At the r2SCAN level, Pt3Zr5B (P6_3/mcm) shows a magnetic moment per formula unit of 0.00 μB.
At the HISS level, GaAl2Co2Si (Imma) (remark: doubtful: the run may have ended in a false, metastable or unconverged electronic or spin state) shows a net moment of 0.08 μB per formula unit.
At the r2SCAN+rVV10 level, Sn2Al2Ba3 (Immm) shows a total spin moment per formula unit of 0.00 μB.
According to r2SCAN, VAg3O4 (P-43n) has a magnetic moment per formula unit of 0.00 μB.
At the revPBE level, CoFe2Pd (P-6m2) (remark: another spin order may be lower) shows a total magnetic moment of 7.29 μB per formula unit.
At the HISS level, FeTa5 (P4/mmm) (remark: other calculations of this phase find no net moment) shows a total spin moment of 0.56 μB per formula unit.
At the LDA level, V2NaO4 (Fd-3m) (remark: another spin order may be lower) shows a total magnetic moment of 2.27 μB/formula unit.
At the HSE06 level, Mn3RhSe8 (P-3m1) (remark: another spin order may be lower) shows a total magnetic moment of 8.29 μB per formula unit.